Calculated properties

formula, symmetry, case, method, remark, result
aluminum lanthanum oxide glass (Al0.66La0.34O1.5), -, -, r2SCAN+rVV10, a learned potential made the glass, electronic dielectric constant 3.39; ε_s 15.9
WSe0.733Te1.267, P63/mmc, randomly substituted solid solution, r2SCAN+rVV10, -, mean first-shell distance R for W–Te pairs 2.72 Å; mean first-shell distance R for W–Se pairs 2.54 Å
Eu2TeBr2, R-3m, -, r2SCAN+rVV10, -, zz component of the Br electric-field-gradient tensor in its principal axis system -3.32 ×10²¹ V/m²; asymmetry parameter of the electric field gradient at Br 0.00; magnitude of C_Q(Br) 24.8 MHz; highest Br NQR frequency 12.4 MHz
Gd2Ni2In (010) surface, Cmmm, "outermost layer half a plane of In, subsurface Gd", r2SCAN, -, μ_loc (topmost Gd atoms) 7.09 μB
Sr5As4, Cmce, -, r2SCAN+rVV10, -, energy above the hull (EAH) 0.0 meV per atom; atomisation energy per atom 3.80 eV per atom; ρ_calc 4.61 g/cm^3
LiBNH5, Pbca, electrons in the conduction band, r2SCAN + spin-orbit coupling, -, highest power factor normalised by the relaxation time at room temperature 3.2 ×10¹⁰ W/(m K² s); highest power factor normalised by the relaxation time at 600 K 9.2 ×10¹⁰ W/(m K² s); highest power factor normalised by the relaxation time at 900 K 16 ×10¹⁰ W/(m K² s)
Pd5Ga3, Pbam, -, r2SCAN, -, shortest Pd–Ga bond length 2.51 Å
Ca3VN3, Cmcm, -, HSE06, -, HSE06 BTE lattice thermal conductivity κ_L in the best-conducting direction at room temperature 9.09 W m⁻¹ K⁻¹
monoclinic Ga2O3, -, Zn-In pair (Zn(Ga)–In(Ga)), HSE06, -, "pairing energy (Fermi level at the host's own trapped hole's level, energy released on pairing) -0.06 eV; pairing energy (E_F = E_v + E_g/2, energy released on pairing) 0.01 eV; pairing energy (n-type limit, E_F = E_c, energy released on pairing) 0.01 eV; pairing energy (neutral pair from neutral constituents, energy released on pairing) -0.03 eV"
W2Co3Pt4, C2/m, -, r2SCAN, -, elastic constant C46 21.7 GPa
In3AsS2, Immm, -, HSE06, -, calculated band-gap energy (incl. SOC) 0.00 eV
TlH5P2O8, C2/c, electrons in the conduction band, r2SCAN + spin-orbit coupling, -, highest power factor normalised by the relaxation time at room temperature 6.5 ×10¹⁰ W/(m K² s); highest power factor normalised by the relaxation time at 600 K 7.6 ×10¹⁰ W/(m K² s); highest power factor normalised by the relaxation time at 900 K 6.6 ×10¹⁰ W/(m K² s)